First-principles data

compound, space group, theory, "isotropic Eliashberg T_c (r2SCAN, SOC-corrected where applicable) [K]"
Ba2Mg, I4/mmm, isotropic Eliashberg theory in r²SCAN, 0.0
LiCa₃Ni, P2₁/m, isotropic Eliashberg theory in r²SCAN, 0.0